First-principles data

According to r²SCAN, Li2EuGeSe2S2 (C2) has an electric field gradient V_zz at Se of 32.1 ×10²¹ V/m², an electric field gradient asymmetry η at the selenium nucleus of 0.15, an electric field gradient V_zz at S of 14.0 ×10²¹ V/m², an electric field gradient asymmetry η at the sulfur nucleus of 0.17, a magnitude of the S quadrupole coupling constant of 23.4 MHz and a highest S NQR frequency of 11.8 MHz.
At the r²SCAN level, Ag2HgOCl2 (Cmc2_1) shows a CBM effective mass of 0.46 mₑ.
At the r2SCAN's bands fitted to HSE06's (with spin-orbit coupling) level, ZnGa2SiSb4 (I-42m) (temperature: 600, bands: hse06, carriers: electrons, doping: 19) shows a HSE06+SOC band gap of the bands used of 0.85 eV.
At the r²SCAN level, LiTcGa2 (Fm-3m) shows a shear modulus G of 48 GPa and a Young's modulus of 128 GPa.
At the r²SCAN level, Lu2VMnC3 (Cm) shows a net magnetization of 0.00 μB/atom.
At the rev-vdW-DF2 level, TaPd2 (Immm) (remark: doubtful: it includes the strain energy of another functional's geometry) shows a formation energy of -0.49 eV/atom.
At the r²SCAN level, La4PdS7 (C2/m) shows a mean atomic volume of 24.9 A^3/atom.
At the r²SCAN level, BiPtSe (P3m1) shows a calculated energy band gap of 0.00 eV. In the lab, BiPtSe (pyrite type) shows a band gap of 0 eV (a metal, no gap).